Calculated properties

Formula  Space group  Case  Functional  (0/+1) charge transition level above the VBM [eV]  (0/+1) charge transition level below the CBM [eV]
Cu2CdSnTe3S  Cm  In on Cd's site  DD-RSH-CAM  0.85  0.02